DFT results

OsSiS (Pmn21)
functional: r²SCAN, on the structure from PBEsol
optical relative permittivity at the r²SCAN level: 15.81

AlGaGe2Te2 (R3m, rhombohedral)
functional: r²SCAN, on the structure from HSE06
optical relative permittivity at the r²SCAN level: 8.75

Ag5Cu3S4 (C2/m, monoclinic)
functional: r²SCAN, on the structure from r²SCANh
optical relative permittivity at the r²SCAN level: 8.01